First-principles data

* C6H5FN2O2 (space group P21/c, #14): r²SCAN+rVV10 formation energy -0.19 eV atom⁻¹
* CaCu4P2 (space group R-3m, #166): AM05 formation energy -0.45 eV atom⁻¹